Calculations on ordered Li2Mg1.5Hg0.5HfO5 in C2 with r²SCAN yield a net magnetic moment of 0.00 μB per atom.
With r2SCAN+U, we obtain for Li4Fe3AlO8 in R-3m a net magnetic moment of 0.00 μB per atom.
Calculations on C12H11Cl3N3Ru in P-1 with r2SCAN+rVV10 yield a net magnetic moment of 0.03 μB per atom.
Calculations on chromium(II) phosphide (Cr3P2) in Pnma with r²SCAN yield a net magnetic moment of 0.00 μB per atom.
With r²SCAN, we obtain for Sc6Co2In in Immm a net magnetic moment of 0.01 μB per atom.
Calculations on MnAl4 in Im-3m with LDA yield a net magnetic moment of 0.00 μB per atom.
Calculations on AgRe2O8 in P-1 with r2SCAN+rVV10 yield a net magnetic moment of 0.09 μB per atom.
With r²SCAN, we obtain for Sc2SnO in Pnma a net magnetic moment of 0.09 μB per atom.
Calculations on Cu2NiTe4 in Imma with r²SCAN yield a net magnetic moment of 0.04 μB per atom.
With r2SCAN+U, we obtain for Tl3Cd2MnF9 in P-3m1 a net magnetic moment of 0.00 μB per atom.
Calculations on Nb4MoSe9S in R3m with r2SCAN+rVV10 yield a net magnetic moment of 0.23 μB per atom.
Calculations on Ti5Al2C3 in R-3m with r²SCAN yield a net magnetic moment of 0.00 μB per atom.
With PBEsol, we obtain for ordered ScTa0.25Nb0.75O4 in Pmm2 a net magnetic moment of 0.00 μB per atom.
Calculations on C2H8Fe2N8O7S4 in P-1 with r2SCAN+rVV10 yield a net magnetic moment of 0.00 μB per atom.
Calculations on SeO2 in P63/m with r2SCAN+rVV10 yield a net magnetic moment of 0.00 μB per atom.
With r²SCAN, we obtain for Y2FeCrO6 in P21/c a net magnetic moment of 0.00 μB per atom.
Calculations on ScMo2O6N in Pa-3 with r²SCAN yield a net magnetic moment of 0.00 μB per atom.
Calculations on NbMn2 in P63/mmc with revPBE+D3 (remark: in its own antiferromagnetic order) yield a net magnetic moment of 0.00 μB per atom.
With r²SCAN, we obtain for Pd4Cu in I4/mmm a net magnetic moment of 0.21 μB per atom.
With r2SCAN+U, we obtain for UV2O6 in P42/mnm a net magnetic moment of 0.44 μB per atom.
With r²SCAN, we obtain for Sr2PtGa in Amm2 a net magnetic moment of 0.00 μB per atom.
With r2SCAN+rVV10, we obtain for LiZrRhSn in F-43m a net magnetic moment of 0.00 μB per atom.
Calculations on CaYNi in Cmcm with r²SCAN yield a net magnetic moment of 0.00 μB per atom.
Calculations on NiRh4Pt3 in I4/mmm with r²SCAN yield a net magnetic moment of 0.50 μB per atom.